DFT-r2SCAN predicts that orthorhombic Li₃La₃Pd₂PtSi₃ (Imm2, no. 44) (remark: doubtful) has a hole effective mass m_h* harmonically averaged over directions of 0.216 mₑ.
r²SCAN+D3(BJ) predicts that trigonal Zr₂SnS₂Se₄ (P3m1, no. 156) has a hole effective mass m_h* harmonically averaged over directions of 0.299 mₑ.
DFT-PBEsol predicts that rhombohedral CdGa₄P₄S (R3m, no. 160) has a hole effective mass m_h* harmonically averaged over directions of 0.231 mₑ, a Hill-averaged shear modulus G_H of 43.42 GPa, an E_VRH of 110.2 GPa, a C11 of 144.6 GPa and a C12 of 47.83 GPa.
DFT-r2SCAN gives FrLuTe2 (P63/mmc) a hole effective mass m_h* harmonically averaged over directions of 0.411 mₑ.
DFT-PBEsol gives tetragonal Pb₂Hg₃Te₅ (I4̄m2, no. 119) (remark: doubtful: the gap is so narrow that the bands may be inverted) a hole effective mass m_h* harmonically averaged over directions of 0.369 mₑ.
DFT-PBEsol predicts that CuAlF4 (P-43m) (remark: doubtful) has a hole effective mass m_h* harmonically averaged over directions of 8.651 mₑ.
DFT-PBEsol predicts that tetragonal B₇NP₆ (I4̄m2, no. 119) has a hole effective mass m_h* harmonically averaged over directions of 0.314 mₑ, a Hill-averaged shear modulus G_H of 142.4 GPa, an E_VRH of 338.9 GPa, a C11 of 421.9 GPa and a C12 of 31.74 GPa.
DFT-r2SCAN predicts that orthorhombic Ag₃Zn₆GaB₂O₁₂ (I222, no. 23) (remark: doubtful) has a hole effective mass m_h* harmonically averaged over directions of 3.400 mₑ.
DFT-r2SCAN predicts that monoclinic Sr₂NbN₃ (C2/c, no. 15) has a hole effective mass m_h* harmonically averaged over directions of 1.958 mₑ.
DFT-PBEsol predicts that Sc4In2GaN7 (R3m) has a hole effective mass m_h* harmonically averaged over directions of 0.452 mₑ, a Hill-averaged shear modulus G_H of 120.3 GPa, an E_VRH of 301.6 GPa, a C11 of 391.2 GPa and a C12 of 126.2 GPa.
optPBE-vdW gives monoclinic C₄HN₅ (P2₁/c, no. 14) a hole effective mass m_h* harmonically averaged over directions of 5.709 mₑ.
r²SCAN+D3(BJ) gives Mg2CdI6 (C2/m) (remark: doubtful) a hole effective mass m_h* harmonically averaged over directions of 0.758 mₑ.